Calculated properties

crystal	symmetry	system	method	remark	result
Cu4Au4Zn3	Immm, #71	-	r²SCAN	-	(ρλ)_max (worst transport axis) 10.8 ×10⁻¹⁶ Ω m²
La2NiPt3Ga4	P-4m2, #115	-	r²SCAN	-	Drude plasma energy ħΩ_p 4.12 eV; v_F,rms 4.26 ×10⁵ m/s; ρλ 13.2 ×10⁻¹⁶ Ω m²; minimum unscreened plasma frequency 2.34 eV; maximum plasma frequency 4.77 eV; ρ_0λ along the best axis 9.93 ×10⁻¹⁶ Ω m²
substitutional Sc on the W site at the WSi2(110)/Si(001) interface	-	0.56×10¹⁴ atoms/cm²	r²SCAN	another sort of site lies lower; an idealized interface; this method failed its lab check	impurity segregation energy (interface minus bulk WSi2) -0.62 eV; change in electron barrier height upon doping 0.05 eV
CaMnSi2O6	C2/c	(11-1) surface	r2SCAN+U	-	surface energy γ 1.04 J/m^2
In2Al4PSb5	P3m1, #156	-	B1WC	-	calculated VBM–CBM gap 0.44 eV
CeOI2	R3m, #160	-	r2SCAN+rVV10	-	ΔE_f -2.22 eV per atom
Cu5Te6	C2/m, #12	-	r²SCAN	-	(ρλ)_max (worst transport axis) 16.4 ×10⁻¹⁶ Ω m²
NaC2O2	P2_1/c, #14	at a temperature of 300 K	r²SCAN	-	single-grain lattice thermal conductivity κ_l (c axis, 100 nm grain) 1.1 W m-1 K-1
In0.25Al0.75As0.625P0.375–GaAs heterointerface grown on GaAs(001)	-	-	HSE06 + SOC	-	CBM of GaAs relative to In0.25Al0.75As0.625P0.375 -0.147 eV; VBM of In0.25Al0.75As0.625P0.375 relative to GaAs -0.522 eV; calculated E_g(In0.25Al0.75As0.625P0.375) 1.973 eV; calculated E_g(GaAs) 1.304 eV
Pd7Al3	C2/m	(110) surface, 15.4 Å film	LDA	-	work function Φ 4.86 eV
Pt3In	I4/mmm, #139	(100) surface plane, 8.1-Å-thick slab	MS-B86bl	doubtful: it includes the strain energy of another functional's geometry	surface energy γ 1.54 J/m^2
HgInPSe	R3m	-	HSE06	doubtful: it includes the strain energy of another functional's geometry	ΔE_f -0.33 eV per atom
TaCoRuGa	F-43m, #216	-	r²SCAN	-	Fermi-level DOS including spin-orbit effects 0.32 per eV per atom
TaMo3	Fm-3m, #225	-	r²SCAN	-	elastic tensor component C44 90.14 GPa; Poisson's ratio from the Hill-averaged bulk and shear moduli 0.312; v_L (polycrystal) 5.809 km s⁻¹; transverse elastic wave velocity in the polycrystal 3.037 km s⁻¹; elastic Debye temperature θ_D 399.9 K
Bi3O3(AsO4)	R3m	-	r²SCAN	-	hole Fröhlich parameter α_h 5.17; binding energy of the hole polaron 238 meV; average ħω_LO 42 meV
LaYSbP	R3m, #160	-	PET-OMAD-S (machine-learned potential)	without LO-TO splitting	highest Γ-point phonon frequency 229 1/cm